Calculated properties

PBEsol predicts that SrRhAl4Si2 (P4/mmm) has an electrical resistivity at 300 K of 25 uOhm cm.
PBEsol gives Ta3RuN4 (P-3m1) an electrical resistivity at 300 K of 68 uOhm cm.
PBEsol+SOC predicts that Ti$_3$TaC$_4$ (#221) has an electrical resistivity at 300 K of 14 uOhm cm.
r2SCAN predicts that Ru$_2$CuAl$_3$ (#156) has an electrical resistivity at 300 K of 51 uOhm cm.
PBEsol+SOC predicts that Nb$_2$MoSn (#131) has an electrical resistivity at 300 K of 95 uOhm cm.
r2SCAN predicts that Hf2Zr2N3 (I4/mmm) has an electrical resistivity at 300 K of 44 uOhm cm.
r2SCAN predicts that Ti$_7$SiN$_8$ (#225) has an electrical resistivity at 300 K of 35 uOhm cm.
PBEsol predicts that TaTi$_3$C$_2$N$_2$ (#139) has an electrical resistivity at 300 K of 17 uOhm cm.
PBEsol predicts that WRuAl$_2$ (#40) has an electrical resistivity at 300 K of 128 uOhm cm.
r2SCAN gives Hf$_2$PdSb$_3$ (#115) an electrical resistivity at 300 K of 42 uOhm cm.
r2SCAN gives Ba$_2$AuSb (#123) an electrical resistivity at 300 K of 80 uOhm cm.
r2SCAN predicts that CaNiRuB$_2$ (#119) has an electrical resistivity at 300 K of 46 uOhm cm.